At the CHGNet 0.3.0+D3(BJ) (machine-learned potential) level, beta-Si$_{3}$N$_{4}$ shows a unit cell volume of 146.0 Å³ and a number of formula units Z of 2. According to DFT-PBEsol, tetragonal Ti$_{2}$Cr [I4/mmm, no. 139] has a unit cell volume (6 atoms) of 87.22 Å³. According to HSE12s, orthorhombic Mg$_{3}$Y$_{2}$CuAu [Amm2, no. 38] has a unit cell volume (Z = 2) of 329.0 Å³. According to DFT-PBE, cubic TiSiO$_{4}$ [F-43m, no. 216] has a cell volume (24 atoms) of 502.6 Å³ and a volume per atom of 20.94 Å³. According to DFT-HSE06, orthorhombic BaPtSnGe$_{2}$ [Fmm2, no. 42] has a unit cell volume (Z = 4) of 466.7 Å³. According to DFT-r2SCAN, monoclinic Sc$_{4}$TiN$_{5}$ [C2/m, no. 12] has a cell volume V of 218.0 Å³ and a number of atoms in the cell of 20. At the DFT-r2SCAN level, orthorhombic GeB$_{2}$O$_{5}$ [Pna2$_{1}$, no. 33] shows a volume of the unit cell (Z = 4) of 401.0 Å³. At the DFT-HSE06 level, V5WC3 [P3m1] shows a cell volume of 97.27 Å³ and a number of formula units Z of 1.